DFT results

1. CsTl2LaBr6 (R3): r2SCAN shifted to the HSE06 gap + spin-orbit coupling n∞ 1.84, electronic dielectric constant 3.38, 589 nm refractive index 1.89, long-wavelength birefringence 0.024, birefringence at a wavelength of 589 nm 0.028, Abbe number Vd 23